Calculations on Nb3Rh2Ir (P4/mmm) with r2SCAN yield an interband part of Im ε(ω) at a photon energy of 0.5 eV of 49, an interband part of Im ε(ω) at a photon energy of 0.75 eV of 29, an interband part of Im ε(ω) at a photon energy of 1 eV of 20, an interband part of Im ε(ω) at a photon energy of 1.25 eV of 15, an interband part of Im ε(ω) at a photon energy of 1.5 eV of 17 and an interband part of Im ε(ω) at a photon energy of 2 eV of 32.
Calculations on orthorhombic Ga₂InCa₆ (Immm) with r2SCAN yield a heat of formation of -0.40 eV atom⁻¹.
With r2SCAN, we obtain for rhombohedral VGa₃O₇ (R3m) (remark: signs depend on the cell's orientation) an electronic contribution to the electro-optic coefficient r33 of -2.58 pm/V, an electronic contribution to the electro-optic coefficient r22 of 0.60 pm/V, an electronic contribution to the electro-optic coefficient r51 of 0.26 pm/V and an electronic contribution to the electro-optic coefficient r13 of 0.26 pm/V.
Calculations on rhombohedral Sn₃WP₆O₂₄ (R3) (at 300 kelvin) with r2SCAN yield a phonon frequency below which 50% of the heat is carried of 52 1/cm.